{"formula": "Cd0.375Hg0.625Te/Mg0.875Cd0.125Te heterojunction, coherently strained to (001)-oriented CdTe", "xc": "HSE06 + spin-orbit coupling", "barrier height for electrons going from Cd0.375Hg0.625Te to Mg0.875Cd0.125Te [eV]": 1.570, "barrier height for holes going from Cd0.375Hg0.625Te to Mg0.875Cd0.125Te [eV]": 0.860, "calculated energy gap of Cd0.375Hg0.625Te [eV]": 0.210, "calculated energy gap of Mg0.875Cd0.125Te [eV]": 2.640}
{"formula": "Ge0.875Si0.125/Ge0.6875Si0.3125 heterojunction, coherently strained to (001)-oriented Ge", "xc": "HSE06 + spin-orbit coupling", "barrier height for electrons going from Ge0.875Si0.125 to Ge0.6875Si0.3125 [eV]": -0.168, "barrier height for holes going from Ge0.875Si0.125 to Ge0.6875Si0.3125 [eV]": 0.110, "calculated energy gap of Ge0.875Si0.125 [eV]": 0.811, "calculated energy gap of Ge0.6875Si0.3125 [eV]": 0.753}
{"formula": "β-Al1.5Ga0.5O3/β-Ga2O3 on β-Al0.75Ga1.25O3(001)", "xc": "a dielectric-dependent hybrid + spin-orbit coupling", "barrier height for electrons going from β-Al1.5Ga0.5O3 to β-Ga2O3 [eV]": -1.352, "calculated energy gap of β-Al1.5Ga0.5O3 [eV]": 6.831, "calculated energy gap of β-Ga2O3 [eV]": 5.210}
{"formula": "β-AlGa0.75In0.25O3/β-AlGa0.5In0.5O3 heterojunction, coherently strained to (001)-oriented β-AlGa0.75In0.25O3", "xc": "a dielectric-dependent hybrid + spin-orbit coupling", "barrier height for electrons going from β-AlGa0.75In0.25O3 to β-AlGa0.5In0.5O3 [eV]": -0.381, "calculated energy gap of β-AlGa0.75In0.25O3 [eV]": 5.753, "calculated energy gap of β-AlGa0.5In0.5O3 [eV]": 5.145}
{"formula": "LaSc0.75In0.25O3/BaSn0.25Ti0.75O3 on NdScO3(001)", "xc": "a dielectric-dependent hybrid + spin-orbit coupling", "remark": "this method failed a lab check: barrier for electrons", "barrier height for electrons going from LaSc0.75In0.25O3 to BaSn0.25Ti0.75O3 [eV]": -2.90}
{"formula": "GaAs/In0.125Al0.4375Ga0.4375P heterojunction, coherently strained to (001)-oriented GaAs", "xc": "HSE06 + spin-orbit coupling", "barrier height for electrons going from GaAs to In0.125Al0.4375Ga0.4375P [eV]": -0.00983, "barrier height for holes going from GaAs to In0.125Al0.4375Ga0.4375P [eV]": 0.595, "calculated energy gap of GaAs [eV]": 1.30, "calculated energy gap of In0.125Al0.4375Ga0.4375P [eV]": 1.89}
{"formula": "Ga0.5625In0.4375As/Ga0.4375In0.5625As heterojunction, coherently strained to (001)-oriented InP", "xc": "HSE06 + spin-orbit coupling", "barrier height for electrons going from Ga0.5625In0.4375As to Ga0.4375In0.5625As [eV]": -0.035, "barrier height for holes going from Ga0.5625In0.4375As to Ga0.4375In0.5625As [eV]": 0.008, "calculated energy gap of Ga0.5625In0.4375As [eV]": 0.627, "calculated energy gap of Ga0.4375In0.5625As [eV]": 0.601}
{"formula": "ZnTe0.25Se0.75/MgSe heterojunction, coherently strained to (001)-oriented InP", "xc": "HSE06 + spin-orbit coupling", "barrier height for electrons going from ZnTe0.25Se0.75 to MgSe [eV]": 0.400, "barrier height for holes going from ZnTe0.25Se0.75 to MgSe [eV]": 1.299, "calculated energy gap of ZnTe0.25Se0.75 [eV]": 1.824, "calculated energy gap of MgSe [eV]": 3.524}
{"formula": "In0.125Ga0.875As0.9375P0.0625/GaAs0.875P0.125 on GaAs(001)", "xc": "HSE06 + spin-orbit coupling", "barrier height for electrons going from In0.125Ga0.875As0.9375P0.0625 to GaAs0.875P0.125 [eV]": 0.184, "barrier height for holes going from In0.125Ga0.875As0.9375P0.0625 to GaAs0.875P0.125 [eV]": 0.062, "calculated energy gap of In0.125Ga0.875As0.9375P0.0625 [eV]": 1.154, "calculated energy gap of GaAs0.875P0.125 [eV]": 1.401}
{"formula": "GaP/In0.1875Al0.1875Ga0.625P heterojunction, coherently strained to (001)-oriented GaP", "xc": "HSE06 + spin-orbit coupling", "barrier height for electrons going from GaP to In0.1875Al0.1875Ga0.625P [eV]": -0.165, "barrier height for holes going from GaP to In0.1875Al0.1875Ga0.625P [eV]": 0.0151, "calculated energy gap of GaP [eV]": 2.22, "calculated energy gap of In0.1875Al0.1875Ga0.625P [eV]": 2.07}
{"formula": "KSb0.75Ta0.25O3/CaZrO3 heterojunction, coherently strained to (001)-oriented KSb0.75Ta0.25O3", "xc": "a dielectric-dependent hybrid + spin-orbit coupling", "remark": "this method failed a lab check: barrier for electrons", "barrier height for electrons going from KSb0.75Ta0.25O3 to CaZrO3 [eV]": 3.140}
{"formula": "In0.125Ga0.875P0.9375Sb0.0625/Ga0.625In0.375P heterojunction, coherently strained to (001)-oriented AlAs0.4375P0.5625", "xc": "HSE06 + spin-orbit coupling", "barrier height for electrons going from In0.125Ga0.875P0.9375Sb0.0625 to Ga0.625In0.375P [eV]": 0.005, "barrier height for holes going from In0.125Ga0.875P0.9375Sb0.0625 to Ga0.625In0.375P [eV]": 0.156, "calculated energy gap of In0.125Ga0.875P0.9375Sb0.0625 [eV]": 1.934, "calculated energy gap of Ga0.625In0.375P [eV]": 2.095}
{"formula": "β-Ga1.5In0.5O3/β-In0.5Al0.5GaO3 heterojunction, coherently strained to (010)-oriented β-Ga1.5In0.5O3", "xc": "a dielectric-dependent hybrid + spin-orbit coupling", "barrier height for electrons going from β-Ga1.5In0.5O3 to β-In0.5Al0.5GaO3 [eV]": 0.371, "calculated energy gap of β-Ga1.5In0.5O3 [eV]": 4.401, "calculated energy gap of β-In0.5Al0.5GaO3 [eV]": 4.656}
{"formula": "β-Ga2O3/β-Al1.25Ga0.75O3 on β-Al0.5Ga1.5O3(001)", "xc": "a dielectric-dependent hybrid + spin-orbit coupling", "barrier height for electrons going from β-Ga2O3 to β-Al1.25Ga0.75O3 [eV]": 1.140, "calculated energy gap of β-Ga2O3 [eV]": 5.150, "calculated energy gap of β-Al1.25Ga0.75O3 [eV]": 6.495}
{"formula": "Ga0.375In0.625As/Ga0.25In0.75P heterojunction, coherently strained to (001)-oriented InP", "xc": "HSE06 + spin-orbit coupling", "barrier height for electrons going from Ga0.375In0.625As to Ga0.25In0.75P [eV]": 0.419, "barrier height for holes going from Ga0.375In0.625As to Ga0.25In0.75P [eV]": 0.383, "calculated energy gap of Ga0.375In0.625As [eV]": 0.536, "calculated energy gap of Ga0.25In0.75P [eV]": 1.337}
{"formula": "Ga0.8125In0.1875Sb/In0.1875Al0.8125As0.5Sb0.5 heterojunction, coherently strained to (001)-oriented GaSb", "xc": "HSE06 + spin-orbit coupling", "barrier height for electrons going from Ga0.8125In0.1875Sb to In0.1875Al0.8125As0.5Sb0.5 [eV]": 0.321, "barrier height for holes going from Ga0.8125In0.1875Sb to In0.1875Al0.8125As0.5Sb0.5 [eV]": 0.653, "calculated energy gap of Ga0.8125In0.1875Sb [eV]": 0.425, "calculated energy gap of In0.1875Al0.8125As0.5Sb0.5 [eV]": 1.40}
{"formula": "AlSb0.9375P0.0625/InAs heterojunction, coherently strained to (001)-oriented InAs", "xc": "HSE06 + spin-orbit coupling", "barrier height for electrons going from AlSb0.9375P0.0625 to InAs [eV]": -1.347, "barrier height for holes going from AlSb0.9375P0.0625 to InAs [eV]": 0.187, "calculated energy gap of AlSb0.9375P0.0625 [eV]": 1.460, "calculated energy gap of InAs [eV]": 0.300}